Computed values

intermetallic Sc4TiPt5 (P4/mmm, no. 123) by r²SCAN → electric field gradient (EFG) V_zz at titanium nuclei 0.63 ×10²¹ V/m², Ti-site field-gradient asymmetry parameter 0.00, unsigned quadrupole coupling constant (QCC) of Ti 3.78 MHz, highest ν_NQR(Ti) 0.810 MHz
thallium bismuth vanadium oxide (TlBi3V2O10) (P1, no. 1) by r²SCAN → electric field gradient (EFG) V_zz at thallium nuclei 6.33 ×10²¹ V/m², Tl-site field-gradient asymmetry parameter 0.70
YBiGeO5 (Pbca) by r²SCAN → electric field gradient (EFG) V_zz at yttrium nuclei -3.77 ×10²¹ V/m², Y-site field-gradient asymmetry parameter 0.52, electric field gradient (EFG) V_zz at bismuth nuclei -51.9 ×10²¹ V/m², Bi-site field-gradient asymmetry parameter 0.13, unsigned quadrupole coupling constant (QCC) of Bi 530 MHz, highest ν_NQR(Bi) 88.2 MHz
SrCuGa2 (Cmcm) by r²SCAN → electric field gradient (EFG) V_zz at strontium nuclei 5.48 ×10²¹ V/m², Sr-site field-gradient asymmetry parameter 0.72, unsigned quadrupole coupling constant (QCC) of Sr 40.4 MHz, highest ν_NQR(Sr) 6.44 MHz, electric field gradient (EFG) V_zz at copper nuclei -1.90 ×10²¹ V/m², Cu-site field-gradient asymmetry parameter 0.91
RbLaMgCl6 (P-31c) by r2SCAN+rVV10 → electric field gradient (EFG) V_zz at rubidium nuclei -0.61 ×10²¹ V/m², Rb-site field-gradient asymmetry parameter 0.00, unsigned quadrupole coupling constant (QCC) of Rb 1.96 MHz, highest ν_NQR(Rb) 0.982 MHz, electric field gradient (EFG) V_zz at lanthanum nuclei 5.55 ×10²¹ V/m², La-site field-gradient asymmetry parameter 0.00
CeAgH2Br8 (P-1, no. 2) by r2SCAN+rVV10 → electric field gradient (EFG) V_zz at silver nuclei -9.00 ×10²¹ V/m², Ag-site field-gradient asymmetry parameter 0.17, electric field gradient (EFG) V_zz at hydrogen nuclei 1.65 ×10²¹ V/m², H-site field-gradient asymmetry parameter 0.03, unsigned quadrupole coupling constant (QCC) of H 0.114 MHz, highest ν_NQR(H) 0.086 MHz
intermetallic ScFeZn (Imma, no. 74) by r²SCAN → electric field gradient (EFG) V_zz at scandium nuclei -1.90 ×10²¹ V/m², Sc-site field-gradient asymmetry parameter 0.33, unsigned quadrupole coupling constant (QCC) of Sc 10.1 MHz, highest ν_NQR(Sc) 2.14 MHz, electric field gradient (EFG) V_zz at iron nuclei -5.21 ×10²¹ V/m², Fe-site field-gradient asymmetry parameter 0.23
Pd2PtAl (I4/mcm) by r²SCAN → electric field gradient (EFG) V_zz at palladium nuclei 4.85 ×10²¹ V/m², Pd-site field-gradient asymmetry parameter 0.84, unsigned quadrupole coupling constant (QCC) of Pd 77.4 MHz, highest ν_NQR(Pd) 21.0 MHz, electric field gradient (EFG) V_zz at aluminum nuclei -1.07 ×10²¹ V/m², Al-site field-gradient asymmetry parameter 0.00
lithium thallium manganese bromide (LiTl2MnBr6) (P2_1/c, no. 14) by r2SCAN+U+rVV10 → electric field gradient (EFG) V_zz at lithium nuclei -0.139 ×10²¹ V/m², Li-site field-gradient asymmetry parameter 0.09, unsigned quadrupole coupling constant (QCC) of Li 0.134 MHz, highest ν_NQR(Li) 0.067 MHz, electric field gradient (EFG) V_zz at thallium nuclei 4.74 ×10²¹ V/m², Tl-site field-gradient asymmetry parameter 0.11
cesium sodium niobium fluoride (Cs2NaNbF6) (Fm-3m, no. 225) by r²SCAN → electric field gradient (EFG) V_zz at fluorine nuclei 6.14 ×10²¹ V/m², F-site field-gradient asymmetry parameter 0.00
Sr6N3HCl2 (P-3m1, no. 164) by r²SCAN → electric field gradient (EFG) V_zz at hydrogen nuclei 0.018 ×10²¹ V/m², H-site field-gradient asymmetry parameter 0.00, unsigned quadrupole coupling constant (QCC) of H 0.0013 MHz, highest ν_NQR(H) 0.001 MHz, electric field gradient (EFG) V_zz at chlorine nuclei 1.89 ×10²¹ V/m², Cl-site field-gradient asymmetry parameter 0.00
scandium titanium germanide (ScTiGe4) (Amm2, no. 38) by r²SCAN → electric field gradient (EFG) V_zz at scandium nuclei 1.06 ×10²¹ V/m², Sc-site field-gradient asymmetry parameter 0.47, unsigned quadrupole coupling constant (QCC) of Sc 5.63 MHz, highest ν_NQR(Sc) 1.18 MHz, electric field gradient (EFG) V_zz at titanium nuclei 0.91 ×10²¹ V/m², Ti-site field-gradient asymmetry parameter 0.73